DFT results

spinel CdIn2O4 [Fd-3m] was studied in WC, where its calculated electronic band gap equals 1.0 eV.
Cd3ZnCa3 [Imm2, No. 44] was studied in BEEF-vdW, where its DOS near EF (about ±0.4 eV) equals 0.692 states/eV per atom and its excess enthalpy over a mechanical mixture of Immm Ca3Zn4 and Immm Ca3Cd4 equals 2.915 meV atom⁻¹.
BeMn2B2 [Cmmm, No. 65] was studied in r2SCAN, where its bulk modulus equals 156 GPa.
Ta3Mo on an amorphous zirconia substrate was studied in r2SCAN with HSE06 band edges (remark: a learned potential made the glass; doubtful), where its Schottky barrier Φp equals 3.91 eV.
Zr26TiO54 [Fm-3m] (no spin) was studied in r2SCAN, where its density ρ equals 6.17 g cm⁻³ and its cohesive energy (E_coh) equals 7.42 eV atom⁻¹.
SnPdAgSe4 [Imma, No. 74] was studied in r2SCAN, where its position of the reflectivity dip equals 400 nm and its R at the reflectance dip equals 28 %.
ordered BCl1.5I1.5 [P-6, No. 174] (1 GPa) was studied in r2SCAN+D3(BJ), where its volume equals 31 Å^3/atom.
Within r2SCAN+rVV10 with HSE06 band edges, a K-for-Rb substitution in I$_{5}$Rb$_{3}$Tl$_{2}$ [C2/m] (Wyckoff 2a (0, 0, 0), at the chemical potential limit that most favors the defect) is found to have a ΔEf(q = 0) with the Fermi energy at the VBM of -0.01 eV.